DFT results

compound  symmetry  case  functional  remark  result  experiment
YCoAlGa  No. 36  -  AM05  -  electronic density of states near the Fermi level (within about 0.2 eV) 0.778 states/eV per atom  -
ScPo  P63/mmc  (10-11) surface  r2SCAN meta-GGA  -  WF 2.8 eV  -
sodalite-type Mg4P6N12S  -  -  r2SCAN meta-GGA  -  maximum polar LO phonon wavenumber 1176 cm^-1  -
TiW  Fd-3m  (110) surface, ending in TiW over TiW  r2SCAN meta-GGA  -  E_surf 2.5 J/m²  -
La4InAl  No. 12  -  r2SCAN meta-GGA  -  shear modulus 22.6 GPa; elastic modulus 56.5 GPa; Poisson's ratio (μ) 0.25; crystallographic density D_x 6.20 g/cm³; bulk modulus B 36.0 GPa; universal anisotropy index A^U 0.54  -
InAlAs2  No. 160  absolute temperature 600 K  r2SCAN+rVV10  -  a-axis lattice thermal conductivity 12 W m⁻¹ K⁻¹; lattice thermal conductivity along the b axis 12 W m⁻¹ K⁻¹; c-axis phonon thermal conductivity k_ph 8.6 W m⁻¹ K⁻¹  -
a-Ge50Si8Se42  -  -  r2SCAN+rVV10  a learned potential made the glass; its conductivities tend to be high  300 K min. thermal conductivity (Cahill-Pohl) 0.42 W m⁻¹ K⁻¹; high-T Cahill-Watson-Pohl minimum thermal conductivity 0.44 W m⁻¹ K⁻¹; longitudinal sound velocity v_l 3.22 km s⁻¹; shear-wave velocity V_S 1.81 km s⁻¹  -
Rb2PdTe2  Immm  at 300 K  r2SCAN+rVV10  -  heat-carrier mean free path (median) 19 nm; κ-weighted median phonon speed 1.8 km s⁻¹; thermal-conductivity-weighted median phonon lifetime 10 ps  -
Li2UPuBr8  No. 10  -  HSE06 hybrid DFT  -  theoretical VBM–CBM gap 1.6 eV  -
Sc3PtAl3Sn2  No. 189  -  r2SCAN meta-GGA  -  mean Bader effective charge Q_B of Sc 1.49 e; mean Bader effective charge Q_B of Pt -4.07 e; mean Bader effective charge Q_B of Al 1.36 e; mean Bader effective charge Q_B of Sn -2.25 e  -
CaCoNi2  No. 166  double counting: fixed, bands: pbesol, kelvin: 600  PBEsol+DMFT at 600 K with a fixed double counting, paramagnetic  -  DMFT bandgap E_g in the PM phase 0.0 eV; DMFT mass enhancement 2.72; Sommerfeld parameter γ per f.u. in dynamical mean-field theory (DMFT) 57.0 mJ/(mol K²); largest dynamically screened local magnetic moment along a single axis in the paramagnetic phase (DMFT) 1.22 μ_B; maximum instantaneous local moment along a single axis (DMFT) 1.67 μ_B  -
Ba6BiP2Br3  No. 12  -  r2SCAN+rVV10  -  hull distance 32 meV/atom; atomisation energy per atom 4.07 eV/atom; crystallographic density D_x 4.76 g/cm³; formation energy per atom including spin-orbit coupling -1.784 eV/atom  -
Sc3Hf4Zr  Pmm2  -  r2SCAN meta-GGA  -  bare intraband plasma frequency ħω_p 3.05 eV; lowest bare plasma energy over all polarisations 2.41 eV; energy of the lowest plasmon mode 7.13 eV; solar absorptance α_s (opaque) 45 %; luminous transmittance T_lum for a 10 nm thin film 21 %; width of the hyperbolic region 0.00 eV  -
RhICl2  C2/m  -  r2SCAN+rVV10  -  intralayer electron effective mass 2.2 mₑ; density-of-states mass of conduction electrons 4.2 mₑ; N_c at 300 K 2.1e+20 per cm³; energy difference between the first and second conduction bands 0.00 eV; m_h* 1.5 mₑ; intralayer hole effective mass 1.4 mₑ  -
GaAl3As4  P-43m  self-trapped hole  r2SCAN meta-GGA  no self-trapped carrier was found  energy gain upon self-trapping 0.00 eV  -
ilmenite nickel titanate  No. 148  -  WC  not the ground state  largest single-site spin moment (m_max) 1.514 μ_B  ordered moment = 2.25 μB (ilmenite, for Ni)